Calculated properties

compound & symmetry & theory & first phonon band gap edge ratio from r2SCAN (upper/lower, 1 when there is no gap) & DFT-r2SCAN zero point energy [meV per atom] & phonon entropy at 298 K calculated with r2SCAN [J/(mol K)] \\
\hline
AlHf3N2 & P63/mmc & r2SCAN, harmonic & 1.42 & 52.5 & 148.2 \\